First-principles data

ZnCd2Mg3Te6 (P3m1) was studied in r²SCAN, where its bulk modulus equals 40 GPa.
ordered Ba0.5Sr0.5Zn2 (Imm2) was studied in r²SCAN, where its bulk modulus equals 35 GPa.
Within r2SCAN+rVV10, ScLa2CaSe4 (P2/m) is found to have a bulk modulus of 72 GPa.
C6H16N6NiS2 (P-1) was studied in r2SCAN+rVV10, where its bulk modulus equals 16 GPa.
Within r²SCAN, barium aluminum niobate (Ba2AlNbO6) (Fm-3m) is found to have a bulk modulus of 175 GPa.
NiYB2 (Amm2) was studied in HSE, where its bulk modulus equals 135 GPa.
AlGaY (Pnma) was studied in r²SCAN, where its bulk modulus equals 82 GPa.
PdPbS (Pca21) (on the lattice of PdSnS) was studied in PET-OMat-S (machine-learned potential), where its bulk modulus equals 112 GPa.
Sr11C2N10 (P42/mnm) was studied in r²SCAN, where its bulk modulus equals 60 GPa.
Hf24CrSi15 (Imm2) was studied in r²SCAN, where its bulk modulus equals 147 GPa.
Within r²SCAN, WTi7N8 (Fm-3m) is found to have a bulk modulus of 309 GPa.
Mn12N5 (P-31m) was studied in r²SCAN, where its bulk modulus equals 96 GPa.
Au2CuPd5 (I4/mmm) was studied in r²SCAN, where its bulk modulus equals 176 GPa.
Within r²SCAN, SnRhDy (P-62m) is found to have a bulk modulus of 118 GPa.
Within r2SCAN+U, Co2Ag5F12 (C2/m) is found to have a bulk modulus of 54 GPa.
Within r²SCAN, Ca2AgSn5 (I-42m) is found to have a bulk modulus of 39 GPa.